r2SCAN predicts that V5MoSb2 in P-4m2 has a unscreened plasma energy of free electrons of 2.90 eV, a least unscreened plasma energy over polarisations of 2.81 eV, a lowest plasmon of 20.62 eV, a plasmonic quality −ε1/ε2 at 633 nm of 0.02, a sunlight absorbed by an opaque piece of 38 % and a daylight through a 10 nm film of 13 %. r2SCAN with HSE06 band edges predicts that the largely disordered CaRu–Al₂O₃ interface, interfacial oxygen 7 nm⁻² (remark: a learned potential made the glass; doubtful) has a hole barrier of 5.25 eV. HSE06 gives layered hexagonal MgMoN₂ a calculated band gap of 1.22 eV. TPSS predicts that a neutral vacant Cd site (VCd) (next to 1 Se and 3 Te) in Cd₃Hg₂Se₂Te₃ in Cm (30-atom cell, from the pure elements) (remark: doubtful: it includes the strain energy of another functional's geometry) has a formation energy of 2.21 eV. r2SCAN+SOC gives cuprostibite (dicopper antimonide) (remark: The undoped crystal's own electrons and holes change the coefficient by 10 μV/K or more up to 10²¹ per cm³ at 300 K, up to 10²¹ at 600 K and up to 10²¹ at 900 K, and the second set's often at heavier doping and lower temperature too. Those values hang on the overlap, and on giving electrons and holes the same relaxation time. r2SCAN can close a real gap) a undoped carriers of each sign (300 K) of 7.2e+21 per cm³, a undoped carriers of each sign (600 K) of 7.2e+21 per cm³ and a undoped carriers of each sign (900 K) of 7.2e+21 per cm³. r2SCAN+rVV10 predicts that VSe₅ in P1̄ has a largest atomic moment of 1.20 μB, a magnetisation of 0.00 T and a lead of parallel spins over the best other order of -97 meV per magnetic atom. r2SCAN+U predicts that CaCoTi(PO₄)₃ in R3c has a largest atomic moment of 3.07 μB, a magnetisation of 0.00 T and a lead of parallel spins over the best other order of -30 meV per magnetic atom. r2SCAN gives TiPd₂Cu in I4/mmm a volume of 14.1 Å³/atom. r2SCAN+U gives 2H-cuprous ferrite (at 600 K) a lattice thermal conductivity (a) of 7.3 W/(m K), a lattice thermal conductivity (b) of 7.3 W/(m K) and a lattice thermal conductivity (c) of 15 W/(m K). r2SCAN predicts that a LaIr₂ contact on BP(110) has an interface energy of 0.80 J/m². r2SCAN predicts that RbLuBeS₃ in Cmcm has a quadrupole coupling size (Lu) of 899 MHz, a highest NQR line (Lu) of 192 MHz, a field gradient Vzz (Be) of -0.42 ×10²¹ V/m², a field gradient's asymmetry (Be) of 0.42, a quadrupole coupling size (Be) of 0.532 MHz and a highest NQR line (Be) of 0.274 MHz. r2SCAN predicts that WPt₃ in I4/mmm (at 5 GPa) has a lattice constant a of 3.869 Å, a lattice constant c of 7.995 Å, a density of 21.35 g/cm³, a mean distance to the nearest neighbour of 2.735 Å and a mean distance from the Pt site to its 12 nearest neighbours of 2.766 Å. r2SCAN gives LaRh₂GaSn in P4/nmm a formation energy of -0.83 eV/atom. r2SCAN+rVV10 predicts that a Ga(NO₂)(NO₃)₄(1 1 0) slab in I4̄ (remark: perhaps lowered by a distortion) has a surface energy of 0.23 J/m2. r2SCAN+U predicts that KFe(CO₃)₂ in R3̄ has a hole mass (in the ab plane) of 3.1 m_e. PBEsol predicts that BiSbTe₃ in P2₁/m has a lowest optical phonon at the zone centre (negative if imaginary) of 27.23 cm⁻¹.